Crystal	Symmetry	Method	Result
cubic PtAlGe	F4̄3m	PBEsol+SOC	conventional cell volume (12 atoms) 207.0 Å³
orthorhombic holmium chromite	Pnma	r²SCANh	conventional cell volume 214.4 Å³; number of formula units Z 4
rhombohedral tantalum diselenide	R3̄m	r²SCAN+D3(BJ)	conventional cell volume (hexagonal axes) 202.6 Å³; number of atoms in the cell 9
orthorhombic NaLi₂Zr₃Rh₃Sn₃	Imm2	r²SCAN	conventional cell volume 412.0 Å³; number of atoms in the cell 24; volume per atom 17.17 Å³
CuAgCr2Sn2Se8	Imm2	PET-OMat-S (machine-learned potential)	conventional cell volume 656.6 Å³; number of formula units Z 2
cubic LuZn₂In	Fm3̄m	LDA	conventional cell volume (Z = 4) 287.0 Å³
cubic W₃Rh	Pm3̄m	AM05	conventional cell volume 59.82 Å³; number of formula units Z 1
BaTiP2	C2/m	PBEsol	conventional cell volume 173.9 Å³; number of atoms in the cell 8
cubic Rb₂SBr₆	Fm3̄m	HSE06	conventional cell volume (Z = 4) 1195 Å³; volume per atom 33.21 Å³
rhombohedral ordered Na₀.₅Li₀.₅Ta₀.₅Nb₀.₅O₃	R3	PBEsol	conventional cell volume (hexagonal axes, 30 atoms) 340.5 Å³; volume per atom 11.35 Å³
cubic cesium nickel trichloride	Pm3̄m	r²SCAN+U	conventional cell volume (5 atoms) 121.4 Å³; volume per atom 24.28 Å³
VMo2NiSi2	Pmma	PBE	conventional cell volume 162.1 Å³; number of formula units Z 2; volume per atom 13.51 Å³
trigonal HfSSe	P3m1	rVV10	conventional cell volume 218.0 Å³; number of formula units Z 3; volume per atom 24.22 Å³
2H-niobium ditelluride	-	rVV10	conventional cell volume (6 atoms) 169.5 Å³
LaHfGe	Fmmm	HSE12s	conventional cell volume (24 atoms) 612.9 Å³; volume per atom 25.54 Å³
tetragonal BaCaRhH₅	P4/nmm	r²SCAN	conventional cell volume (Z = 2) 222.7 Å³
monoclinic CrVI₂Cl₂	C2/c	r²SCAN+U+rVV10	conventional cell volume (24 atoms) 655.0 Å³; volume per atom 27.29 Å³
orthorhombic K₂SnP₂	Ibam	r²SCAN+rVV10	conventional cell volume 617.0 Å³; number of atoms in the cell 20
orthorhombic Rh₃Co₄Pt	Pmm2	SevenNet-0 (machine-learned potential)	conventional cell volume (8 atoms) 103.2 Å³; volume per atom 12.90 Å³
tetragonal rutile vanadium dioxide	-	PBE	conventional cell volume (Z = 2) 59.38 Å³
tetragonal SrPbSe₂	P4/mmm	HSE06	conventional cell volume 120.2 Å³; number of formula units Z 1
B2 ruthenium aluminide	Pm3̄m	r²SCAN	conventional cell volume 26.51 Å³; number of atoms in the cell 2; volume per atom 13.26 Å³
monoclinic NbV₃S₁₀	Pm	rVV10	conventional cell volume (14 atoms) 304.2 Å³
YSc4AlN6	P-3m1	r²SCAN	conventional cell volume (12 atoms) 137.4 Å³; volume per atom 11.45 Å³
BiSBr	P21/m	vdW-DF-C09	conventional cell volume (Z = 2) 176.5 Å³; volume per atom 29.41 Å³
tetragonal YZnGa₂	P4/mmm	SevenNet-0 (machine-learned potential)	conventional cell volume 77.39 Å³; number of atoms in the cell 4
Cs7In8Sb8As3Te	P21	r²SCAN+rVV10	conventional cell volume (Z = 2) 2051 Å³; volume per atom 37.98 Å³
GaIn2N3	P3m1	r²SCAN	conventional cell volume (12 atoms) 170.2 Å³
orthorhombic Sc₄BiS₂	Cmcm	r²SCAN	conventional cell volume 583.8 Å³; number of formula units Z 4
rhombohedral Ga₃AlNP₃	R3m	GFN1-xTB (tight binding)	conventional cell volume (hexagonal axes, 24 atoms) 481.0 Å³
TlPd2Se3	P-3m1	PBE	conventional cell volume (Z = 2) 295.8 Å³; volume per atom 24.65 Å³
SmSF	P4/nmm	PBEsol	conventional cell volume 101.4 Å³; number of atoms in the cell 6